Simulation summary

Crystal	Symmetry	Theory	Volume of the conventional unit cell (24 atoms) [Å³]
thulium(III) phosphate (TmPO4)	I4_1/amd, No. 141	DFT (LDA)	265.7